Simulation summary

crystal	space group	system	method	result
Rh7Y3As4	No. 12	-	r2SCAN	volume-normalized absorption cross section of a small nanosphere in water (400–700 nm) 15 μm²/μm³; volume-normalized absorption cross section of a small nanosphere in water (700–1350 nm) 4.8 μm²/μm³
hexagonal perovskite Ta4Ba5O15	-	(10-10) facet, terminated by a half layer of O, with Ba2TaO2 beneath, from the bulk band edges	r2SCAN	surface ionization potential 5.6 eV
cesium cadmium phosphate	No. 4	-	r2SCAN	distance to the convex hull 0.0 meV per atom; cohesive energy Ec 4.56 eV/atom; theoretical density 4.57 g/cc
PtNa2I6	No. 148	-	r²SCAN+rVV10	theoretical E_gap 1.2 eV
potassium hexafluoroarsenate	No. 166	F-site vacancy (VF)	r²SCAN with HSE06 band edges	ZPL energy for hole capture by the 0 charge state 4.18 eV; relaxation energy for hole capture in charge state 0 2.33 eV; mean phonon energy ħω for hole capture at q = 0 49 meV; lower limit of the Huang-Rhys parameter for hole capture at q = 0 47.9; classical activation barrier to radiationless hole capture at a centre of charge 0 0.37 eV; photoluminescence peak energy for radiative recombination of a valence-band hole with the defect in charge state 0 1.85 eV
Ti4GaN3	No. 194	-	r2SCAN	bulk elastic modulus 217 GPa
C7H7MgNO6	No. 15	-	r²SCAN+rVV10	formation enthalpy -0.8 eV/atom
Zn6S3Se2Te	No. 160	-	Stillinger-Weber (force field)	lowest optical phonon frequency at Γ (imaginary shown as negative) 37.92 1/cm
Mn(NH2SO3)2·4H2O	No. 14	-	HSE06	maximum absolute site-projected moment within Mn spheres 4.29 Bohr magnetons
TiInSe2	No. 187	-	r2SCAN	λ at the reflectance dip 440 nm; minimum reflectance of the dip 25 %
ordered Hf0.25Ti0.75Sb0.5As0.5	No. 156	-	r2SCAN	Hf 5d PDOS at EF (states/eV/Hf atom) 0.44; Ti 3d PDOS at EF (states/eV/Ti atom) 0.77; Sb 5s PDOS at EF (states/eV/Sb atom) 0.005; Sb 5p PDOS at EF (states/eV/Sb atom) 0.043; As 4s PDOS at EF (states/eV/As atom) 0.001; As 4p PDOS at EF (states/eV/As atom) 0.025
AlGa3Mg3	No. 12	-	r2SCAN	spectral reflectance R(λ) at 450 nm 75 %; spectral reflectance R(λ) at 550 nm 69 %; spectral reflectance R(λ) at 633 nm 62 %; spectral reflectance R(λ) at 650 nm 61 %